According to r²SCAN, the (100) surface plane of CsAlH2 (Cmcm, no. 63) (14.8-Å-thick slab) has a specific surface energy of 0.36 J/m2.